Calculated properties

We ran HSE06+SOC on cubic BiNa3 and found that its intrinsic σ/τ at 300 K is 0.69 ×10¹⁸ per Ω m s, its intrinsic σ/τ at 600 K is 1.9 ×10¹⁸ per Ω m s and its intrinsic σ/τ at 900 K is 3.6 ×10¹⁸ per Ω m s.

When SnHgCu2Se4 (Pmn21) is calculated with r2SCAN+SOC (remark: The undoped crystal's own electrons and holes change the coefficient by 10 μV/K or more up to 10¹⁹ per cm³ at 300 K, up to 10²⁰ at 600 K and up to 10²⁰ at 900 K, and the second set's often at heavier doping and lower temperature too. Those values, of which some even have their sign reversed, hang on the gap, and on giving electrons and holes the same relaxation time. r2SCAN can close a real gap), the σa/τ (undoped, 300 K) is 0.75 ×10¹⁸ per Ω m s, the σa/τ (undoped, 600 K) is 1.9 ×10¹⁸ per Ω m s, the σa/τ (undoped, 900 K) is 3.5 ×10¹⁸ per Ω m s, the undoped electrical conductivity over relaxation time along the b axis at 300 K is 0.82 ×10¹⁸ per Ω m s, the undoped electrical conductivity over relaxation time along the b axis at 600 K is 2.2 ×10¹⁸ per Ω m s and the undoped electrical conductivity over relaxation time along the b axis at 900 K is 3.9 ×10¹⁸ per Ω m s.